{"formula": "GaN–a-Y0.9Ca0.1O1.45 interface", "xc": "r²SCAN with hybrid band edges", "remark": "a learned potential made the glass; this method failed a lab check: barrier for electrons", "CBO (insulator relative to the semiconductor) [eV]": 1.35}